- rhombohedral CsTaBr₆ (cesium hexabromotantalate(V)) [R3̄]: r2SCAN+rVV10 unit-cell volume (hexagonal axes) 787.7 Å³, number of formula units Z 3
- tetragonal BaLaSb [I4/mmm]: PET-OMat-S (machine-learned potential) unit-cell volume (Z = 4) 466.6 Å³, volume per atom 38.89 Å³
- MgBeSiS4 [I-4]: r2SCAN unit-cell volume (Z = 2) 279.9 Å³
- 1T-vanadium disulfide [P3̄m1]: rVV10 unit-cell volume 52.99 Å³, number of atoms in the cell 3